Ba2GeAsN (No. 11) by r2SCAN+rVV10 → cell volume V (10 atoms) 264.4 Å³, volume per atom 26.44 Å³
Ta3O7F (Cmmm) by DFT-r2SCAN → cell volume V (Z = 2) 265.2 Å³